DFT results

hybrid DFT (HSE06) run on Fe2NiGe2 (Pmma, no. 51) finished: calculated band gap = 0.0 eV